| Formula | Symmetry | System | Theory | Remark | Result |
|---|---|---|---|---|---|
| tetragonal Zr2Pt2GaSb | I-42d, #122 | vacant Ga site, defect formation energy minimized over growth conditions | r2SCAN with HSE06 band edges | further charges may be stable | ΔE_f(q = 0) with the Fermi energy at the VBM 2.91 eV; ΔE_f(q = -2) with the Fermi energy at the VBM 4.64 eV; ΔE_f(q = -3) with the Fermi energy at the VBM 5.72 eV |
| rock-salt AgCl | Fm-3m | Ag vacancy, in the growth that favours it most | r2SCAN with HSE06 band edges | further charges may be stable; The perfect crystal gains by a distortion that a defect or a carrier set off in another calculation, so it is probably unstable at 0 K, and these numbers are for the undistorted form | ΔE_f(q = 0) with the Fermi energy at the VBM 0.98 eV; ΔE_f(q = -1) with the Fermi energy at the VBM 1.40 eV |
| stannite Cu2ZnSiTe4 | I-42m | interstitial H, in the growth that favours it most | r2SCAN+rVV10 with HSE06 band edges | - | ΔE_f(q = +1) with the Fermi energy at the VBM 1.50 eV; ΔE_f(q = -1) with the Fermi energy at the VBM 2.09 eV |
| SrAu2O4 | I41/a | Cl on O's site, in equilibrium with the phases into which the crystal would decompose | r2SCAN with HSE06 band edges | - | ΔE_f(q = +1) with the Fermi energy at the VBM 0.90 eV; ΔE_f(q = 0) with the Fermi energy at the VBM 3.26 eV; ΔE_f(q = -1) with the Fermi energy at the VBM 5.98 eV |
| monoclinic Ba5SnTe6 | C2/m, #12 | substitutional F impurity at the Te site, Wyckoff 8j, (x, y, z) = (0.24, 0.34, 0.74), defect E_f minimized over growth conditions | r2SCAN+rVV10 with HSE06 band edges | - | ΔE_f(q = +1) with the Fermi energy at the VBM 0.26 eV; ΔE_f(q = 0) with the Fermi energy at the VBM 2.21 eV; ΔE_f(q = -1) with the Fermi energy at the VBM 4.35 eV |
| orthorhombic BaLaAuTeSe2 | Cmcm, #63 | substitutional F impurity at the Te site, defect formation energy minimized over growth conditions | r2SCAN+rVV10 with HSE06 band edges | - | ΔE_f(q = +1) with the Fermi energy at the VBM 1.06 eV; ΔE_f(q = -1) with the Fermi energy at the VBM 2.60 eV |
| ilmenite-type ZnGeO3 | R-3, #148 | interstitial Zn, defect formation energy minimized over growth conditions | r2SCAN with HSE06 band edges | further charges may be stable | ΔE_f(q = +2) with the Fermi energy at the VBM -3.87 eV; ΔE_f(q = 0) with the Fermi energy at the VBM 4.88 eV |
| chalcopyrite CuInTe2 | - | Te on the In site, defect formation energy minimized over growth conditions | r2SCAN+rVV10 with HSE06 band edges | - | ΔE_f(q = +1) with the Fermi energy at the VBM 0.94 eV; ΔE_f(q = 0) with the Fermi energy at the VBM 1.27 eV; ΔE_f(q = -1) with the Fermi energy at the VBM 1.90 eV; ΔE_f(q = -2) with the Fermi energy at the VBM 3.00 eV; ΔE_f(q = -3) with the Fermi energy at the VBM 4.28 eV |
| RbIn5S8 | C2/m | Ba on Rb's site, in the growth that favours it most | r2SCAN with HSE06 band edges | - | ΔE_f(q = +1) with the Fermi energy at the VBM -1.18 eV; ΔE_f(q = 0) with the Fermi energy at the VBM 1.14 eV |
| PbUO2(SeO3)2 | Pmc21 | Cl on O's site, site 4c at 0.35 0.35 0.61, in the growth that favours it most | r2SCAN with HSE06 band edges | - | ΔE_f(q = +1) with the Fermi energy at the VBM -0.97 eV; ΔE_f(q = 0) with the Fermi energy at the VBM 1.57 eV; ΔE_f(q = -1) with the Fermi energy at the VBM 4.32 eV |
| trigonal Sr2Zn2O2SeS | P3m1, #156 | substitutional Al impurity at the Zn site, defect on 1c at 2/3, 1/3, 0.78, in the growth limit where it forms most readily | r2SCAN with HSE06 band edges | - | ΔE_f(q = +1) with the Fermi energy at the VBM 0.51 eV; ΔE_f(q = 0) with the Fermi energy at the VBM 3.57 eV; ΔE_f(q = -1) with the Fermi energy at the VBM 7.40 eV |
| trigonal Sr3Ga3SbSi2O14 | P321, #150 | substitutional N impurity at the O site, Wyckoff position 6g (0.09, 0.22, 0.77), chemical potential limit giving the lowest defect formation energy | r2SCAN with HSE06 band edges | - | ΔE_f(q = +2) with the Fermi energy at the VBM 0.02 eV; ΔE_f(q = 0) with the Fermi energy at the VBM 3.12 eV; ΔE_f(q = -1) with the Fermi energy at the VBM 5.82 eV |
| Cu2ZnSiTeS3 | Cm | Te vacancy, in the growth that favours it most | r2SCAN with HSE06 band edges | further charges may be stable | ΔE_f(q = 0) with the Fermi energy at the VBM 2.04 eV; ΔE_f(q = -2) with the Fermi energy at the VBM 4.66 eV |
| NaErS2 | R-3m | S vacancy, in the growth that favours it most | r2SCAN with HSE06 band edges | further charges may be stable | ΔE_f(q = +2) with the Fermi energy at the VBM -3.56 eV; ΔE_f(q = +1) with the Fermi energy at the VBM -1.64 eV; ΔE_f(q = 0) with the Fermi energy at the VBM 1.16 eV |
| trigonal Sc2CF2 | P-3m1, #164 | vacant Sc site, defect formation energy minimized over growth conditions | r2SCAN+rVV10 with HSE06 band edges | - | ΔE_f(q = -1) with the Fermi energy at the VBM 6.27 eV; ΔE_f(q = -2) with the Fermi energy at the VBM 7.11 eV; ΔE_f(q = -3) with the Fermi energy at the VBM 8.30 eV |
| monoclinic Cu2GeS3 | - | interstitial Cu, defect formation energy minimized over growth conditions | r2SCAN with HSE06 band edges | further charges may be stable | ΔE_f(q = +1) with the Fermi energy at the VBM 1.02 eV; ΔE_f(q = -1) with the Fermi energy at the VBM 3.38 eV |